First-principles data

crystal, symmetry, theory, remark, result
In6BAs7, R3m, r²SCAN, -, "cell volume (hexagonal axes, 42 atoms) 1114 Å³"
AsAt3, R-3, PET-MAD-S 1.6+D3(BJ) (machine-learned potential), -, "unit cell volume (hexagonal axes, 24 atoms) 1017 Å³"
B2 RuGa, Pm-3m, GGA-PBEsol, -, unit cell volume (Z = 1) 26.72 Å³
InCuFeTi, F-43m, AM05, not the ground state, volume of the conventional unit cell 228.8 Å³; number of formula units Z 4
SiHfCN, P4/mmm, GGA-PBE, -, cell volume 45.27 Å³; number of atoms in the cell 4
AlMoTi2C2, P6_3mc, PET-OMat-S (machine-learned potential), -, unit cell volume 149.8 Å³; number of formula units Z 2
ZrAu3, I4/mmm, GGA-PBEsol, -, conventional cell volume 142.8 Å³; number of formula units Z 2
Al4GaSb5, R3m, PET-OMAD-S (machine-learned potential), -, unit-cell volume (hexagonal axes) 870.3 Å³; number of formula units Z 3
Sc3C2, P-3m1, DFT-LDA, -, cell volume (Z = 1) 78.25 Å³
Au4Hg2SeS3, P2_1, r2SCAN+rVV10, -, cell volume V 457.2 Å³; number of formula units Z 2
Zn8PbGe3O16, P2, r²SCAN, -, volume of the unit cell (Z = 1) 304.9 Å³; volume per atom 10.89 Å³
MoMnLaBaO6, R3, r2SCAN+U, -, "conventional cell volume (hexagonal axes, Z = 3) 404.1 Å³"